Calculated properties

| Compound | Symmetry | System | Functional | Result |
|---|---|---|---|---|
| Al4 Cu2 Fe1(0001) surface | R-3m | 6.6 Å thick | DFT (PBEsol) | mean nearest-neighbour (NN) spacing 2.478 Å; separation of the film's two opposite outermost atomic planes 4.922 Å; shortest interatomic contact 2.461 Å |
| Co2 Nb1 | P63/mmc | +1.6% (0001) biaxial strain, out-of-plane dimension fixed | DFT (PBEsol) | mean nearest-neighbour (NN) spacing 2.496 Å; shortest Co–X distance (X in the first shell) 2.362 Å; maximum first-shell bond length around cobalt 2.425 Å |
| ordered Mg0.2Zn0.8S | I-4 | in the unit cell of MgZn4Se5 | DFT (r2SCAN) | mean nearest-neighbour (NN) spacing 2.460 Å; mean distance between the sulfur site and the 4 closest atoms 2.479 Å |
| S1 Ti3 | P6322 | in the unit cell of Zr3S | DFT (PBEsol) | mean nearest-neighbour (NN) spacing 2.413 Å; mean distance between the titanium site and the 2 closest atoms 2.413 Å |
| Ir1 Pd1 Ru1(11-20) surface | P3m1 | 8.1 Å thick | DFT (r2SCAN) | mean nearest-neighbour (NN) spacing 2.600 Å; separation of the film's two opposite outermost atomic planes 6.947 Å; shortest interatomic contact 2.518 Å |
| ordered Hg0.8Zn0.2Se0.4Te0.6 | R3m | shear strain of +3% between the [0001] and [1-100] directions | DFT (r2SCAN) | mean nearest-neighbour (NN) spacing 2.715 Å; shortest Hg–X distance (X in the first shell) 2.660 Å; maximum first-shell bond length around mercury 2.814 Å |
| Ga9 Mn3 Y1 | C2/m | - | DFT (PBEsol) | mean nearest-neighbour (NN) spacing 2.553 Å; unit-cell parameter b 12.47 Å; conventional-cell β 111.5 degrees; average distance from the Ga site to the atoms in its nearest-neighbour shell 2.816 Å |
| Co2CuAl | Fm-3m | on the lattice of Rh2CuAl | DFT (r2SCAN) | mean nearest-neighbour (NN) spacing 2.563 Å; mean distance between the cobalt site and the 8 closest atoms 2.563 Å |
| Ge1 N1 Ni1 Sr1(100) surface | P4/nmm | 7.5 Å thick | DFT (r2SCAN) | mean nearest-neighbour (NN) spacing 2.101 Å; separation of the film's two opposite outermost atomic planes 6.000 Å; shortest interatomic contact 1.776 Å |
| Ti3MoCo2 | P-3m1 | on the lattice of Ti3MoRh2 | DFT (PBEsol) | mean nearest-neighbour (NN) spacing 2.610 Å; average distance from the Co site to the atoms in its nearest-neighbour shell 2.803 Å |
| ordered Mg0.5Zn1.5CoSi | P3m1 | in the unit cell of MgRh2Zn3Si2 | DFT (r2SCAN) | mean nearest-neighbour (NN) spacing 2.504 Å; mean distance between the cobalt site and the 11 closest atoms 2.636 Å |
| Pt1 Ru8 | I4/mmm | in the unit cell of PtNi8 | DFT (r2SCAN) | mean nearest-neighbour (NN) spacing 2.481 Å; mean distance between the ruthenium site and the 12 closest atoms 2.507 Å |